strontium manganese germanide (SrMn2Ge2) (space group No. 139); DFT (r2SCAN); net magnetic moment μ: 0.00 μ_B/atom
rhodium antimonide (Rh2Sb) (space group No. 62); DFT (r2SCAN); highest phonon energy ħω_max: 29 meV